Calculated properties

rev-vdW-DF2 run on S6 Sn1 Zr2 (#164) finished: unit cell volume = 203.2 Å³, number of formula units Z = 1
r2SCAN run on Br2 K1 Li1 (#63) finished: unit-cell volume (16 atoms) = 470.0 Å³
r2SCAN run on Br5 Cl1 Rb2 Sn1 (#107) finished: cell volume V (18 atoms) = 607.1 Å³
PET-OMat-S (machine-learned potential) run on C2 Ge1 Mn6 Sn1 (#123) finished: volume of the unit cell (10 atoms) = 114.3 Å³
HSE06 run on Cd6 O8 Ti1 (#225) finished: unit cell volume (60 atoms) = 812.2 Å³
rev-vdW-DF2 run on S3 Se1 V2 (#156) finished: conventional cell volume = 104.4 Å³, number of formula units Z = 1
PBEsol run on C1 N1 Ta1 Ti1 (#160) finished: unit cell volume (hexagonal axes) = 122.5 Å³, number of formula units Z = 3
r2SCAN run on CaGeO3 wollastonite finished: unit cell volume (Z = 6) = 434.1 Å³